Ga$_{36}$AsN$_{35}$ (P3m1, No. 156); r2SCANh; cell volume (Z = 1): 830.2 Å³
Y$_{4}$Te$_{7}$ (P$\bar{4}$2m, No. 111); r²SCAN; volume of the unit cell: 334.6 Å³; number of atoms in the cell: 11; volume per atom: 30.42 Å³